r²SCAN+U gives FeTiO3F in P21 a net moment of 0.00 μB per atom. DFT-PBEsol predicts that MnNi7 in Fm-3m (under biaxial strain of -0.75% in the (001) plane) has a net moment of 0.96 μB per atom. r²SCAN+rVV10 predicts that F7LaRu in P21 has a net moment of 0.00 μB per atom. DFT (LDA) gives C5H10N2NiO8 in P-1 (at 2 GPa) a net moment of 0.08 μB per atom.